{"formula": "TaTiWC3", "sg": "I4mm", "xc": "MS2", "density of states N(E) averaged over approximately EF ± 0.2 eV [states/eV per atom]": 0.298}
{"formula": "gamma-titanium aluminide", "case": "ε_[110] = -1.6%, uniaxial", "xc": "DFT (PBE)", "density of states N(E) averaged over approximately EF ± 0.2 eV [states/eV per atom]": 0.902, "average Fermi velocity [10⁵ m/s]": 3.710}
{"formula": "ZnO", "sg": "P4/nmm", "xc": "r2SCAN+rVV10", "remark": "doubtful", "density of states N(E) averaged over approximately EF ± 0.2 eV [states/eV per atom]": 0.026}
{"formula": "Ti2AlC MAX phase", "case": "-1.5% isotropic strain within the (0001) plane", "xc": "DFT (PBEsol)", "density of states N(E) averaged over approximately EF ± 0.2 eV [states/eV per atom]": 0.364, "elastic strain energy [meV atom⁻¹]": 7.053, "avg. in-plane stress (+ = tension) [GPa]": -5.606}
{"formula": "B2CTe", "case": "two-dimensional structure, parallel-stacked bilayer, B on top of B", "xc": "DFT-LDA", "density of states N(E) averaged over approximately EF ± 0.2 eV [states/eV per atom]": 0.210, "interlayer binding energy Eb of the two sheets [J m-2]": 0.589}
{"formula": "HfNbC2", "sg": "P-6m2", "xc": "r2SCAN meta-GGA", "density of states N(E) averaged over approximately EF ± 0.2 eV [states/eV per atom]": 0.573, "average Fermi velocity [10⁵ m/s]": 3.219, "C11 [GPa]": 440.6, "C12 [GPa]": 129.1, "C13 [GPa]": 101.3, "C33 [GPa]": 660.1}
{"formula": "NbIr3", "sg": "Pm-3m", "xc": "DFT-LDA", "density of states N(E) averaged over approximately EF ± 0.2 eV [states/eV per atom]": 0.394, "average Fermi velocity [10⁵ m/s]": 6.153}
{"formula": "β-tin Si", "sg": "I41/amd", "xc": "WC", "density of states N(E) averaged over approximately EF ± 0.2 eV [states/eV per atom]": 0.361, "average Fermi velocity [10⁵ m/s]": 12.59}
{"formula": "Eu2OTe", "sg": "R-3m", "case": "ε_[11-20] = +2.4%, uniaxial", "xc": "DFT (PBE)", "remark": "doubtful", "density of states N(E) averaged over approximately EF ± 0.2 eV [states/eV per atom]": 0.562, "near-EF spin polarization [%]": 95.12}
{"formula": "HfSeTe", "case": "two-dimensional structure, bilayer, 0° twist, Te atop Se", "xc": "optB88-vdW", "density of states N(E) averaged over approximately EF ± 0.2 eV [states/eV per atom]": 0.209}
{"formula": "L12 ScIn3", "case": "in the YIn3 lattice", "xc": "r2SCAN meta-GGA", "density of states N(E) averaged over approximately EF ± 0.2 eV [states/eV per atom]": 0.469, "average Fermi velocity [10⁵ m/s]": 6.577, "directionally averaged bare plasma frequency [eV]": 6.184, "direction-averaged ρλ [10⁻¹⁶ Ω m²]": 10.92}
{"formula": "AgIn", "sg": "P4/mmm", "case": "biaxially strained by +3% in the (110) plane, cell otherwise fixed", "xc": "PBEsol+D3(BJ)", "density of states N(E) averaged over approximately EF ± 0.2 eV [states/eV per atom]": 0.347, "average Fermi velocity [10⁵ m/s]": 12.23}
{"formula": "Sc2AgTiN4", "sg": "P-6m2", "xc": "SCAN", "density of states N(E) averaged over approximately EF ± 0.2 eV [states/eV per atom]": 0.166}
{"formula": "fcc copper", "case": "-0.8% isotropic strain within the (001) plane", "xc": "r2SCAN meta-GGA", "density of states N(E) averaged over approximately EF ± 0.2 eV [states/eV per atom]": 0.284, "average Fermi velocity [10⁵ m/s]": 11.42, "directionally averaged bare plasma frequency [eV]": 9.311, "ab-plane unscreened plasma frequency [eV]": 9.308, "intraband plasma energy for polarisation parallel to the c axis [eV]": 9.316, "direction-averaged ρλ [10⁻¹⁶ Ω m²]": 6.531, "experimental value": "unstrained Cu (Fm-3m): plasma energy 9.3 eV (optical constants), plasma energy 8.76 eV (Drude fit to optical data), plasma energy 9 eV (approximate, Drude plasma energy)"}
{"formula": "ScAuGe", "sg": "P63mc", "case": "-1.5% isotropic strain within the (0001) plane", "xc": "AM05", "remark": "doubtful", "density of states N(E) averaged over approximately EF ± 0.2 eV [states/eV per atom]": 0.186}
{"formula": "TaNbC2", "sg": "P4/mmm", "xc": "revPBE", "density of states N(E) averaged over approximately EF ± 0.2 eV [states/eV per atom]": 0.329, "average Fermi velocity [10⁵ m/s]": 8.643}